{"compound": "TaNbO4", "space_group": "C2/m", "system": "reaction: anode_Li", "method": "the RPA on a reaction (on r2SCAN's orbitals, with some energies from r2SCAN)", "remark": "from its rivals", "average discharge voltage to a 0.05 V cutoff vs. Li metal (RPA) [V]": 0.98}